compound & space group & case & theory & remark & result \\
\hline
Li₄NiRuO₆ & C2, #5 & - & r2SCAN+U shifted to the HSE06 gap & - & zero-frequency electronic refractive index 2.39; electronic part of the relative permittivity (ε$_{el}$) 5.69; index of refraction n for 589 nm light 2.64; zero-frequency electronic birefringence Δn(0) 0.319; birefringence (λ = 589 nm) 0.474; direct optical absorption onset E$_{onset}$ at 1 μm⁻¹ 2.56 eV \\
trigonal PtCuSn$_{2}$ & P$\bar{3}$m1 & - & DFT (r2SCAN) & - & bulk modulus 109 GPa \\
monoclinic AuBiTe & C2/c & +2.4% biaxial strain in the (001) plane & DFT (r2SCAN) & - & strain energy per atom 6.813 meV per atom; direction-averaged in-plane stress σ$_{ip}$ (positive for tension) 1.426 GPa \\
kotulskite (PdTe) & P6$_{3}$/mmc & (10$\bar{1}$0) surface, 10.8 Å film & DFT (r2SCAN) & - & DOS within ~0.2 eV of E$_{F}$ 0.457 states/eV per atom \\
hexagonal AgBiO$_{2}$ & P6$_{3}$/mmc & - & DFT (r2SCAN) & - & average Bader volume of Ag 25.8 Å3; average Bader volume of Bi 18.5 Å3; average Bader volume of O 14.6 Å3 \\
triclinic NaZnHP$_{2}$O$_{7}$ & P$\bar{1}$ & at 300 K & DFT (r2SCAN) & - & 50% thermal conductivity accumulation frequency 54 1/cm; 90% thermal conductivity accumulation frequency 234 1/cm \\
tetragonal KCdClF$_{2}$ & P4/mmm & - & DFT (r2SCAN) & - & first-neighbor distance r(Cd–F) 2.21 angstrom; first-neighbor distance r(Cd–Cl) 2.60 angstrom; first-neighbor distance r(K–Cl) 3.12 angstrom \\
monoclinic Ca$_{10}$VO$_{4}$(PO$_{4}$)$_{5}$F$_{2}$ & Pm & - & DFT (r2SCAN) & - & average Bader volume of Ca 11.8 Å3; average Bader volume of V 7.3 Å3; average Bader volume of P 2.7 Å3; average Bader volume of O 14.8 Å3; average Bader volume of F 17.3 Å3 \\
rhombohedral GeBi$_{2}$Te$_{4}$ & R$\bar{3}$m & S$_{Te}$ (3-fold site), 1 in 16 & r2SCAN+rVV10+SOC & doubtful: it includes the strain energy of another functional's geometry & substitution energy -0.12 eV \\
BaZn2P2 & Pnma & - & DFT (r2SCAN) & - & electron effective mass along the b axis 0.18 mₑ; electron mass parallel to the a-axis 0.76 mₑ; m$_{e}$*[001] 0.96 mₑ \\
amorphous Sb32As21Te47 & - & - & r2SCAN+rVV10 & a learned potential made the glass; this method failed its lab check; its conductivities tend to be low & Allen–Feldman κ at 100 K 0.148 W/(m·K); Allen–Feldman κ at 150 K 0.154 W/(m·K); Allen–Feldman κ at 200 K 0.156 W/(m·K); Allen–Feldman κ at 250 K 0.157 W/(m·K); Allen–Feldman κ at 400 K 0.158 W/(m·K); Allen–Feldman κ at 500 K 0.158 W/(m·K) \\
trigonal RaMgBiH & P3m1 & - & hybrid DFT (HSE06) & - & computed minimum direct band gap 2.17 eV; computed band gap with SOC 1.43 eV; computed E$_{g}$^dir (with SOC) 1.68 eV \\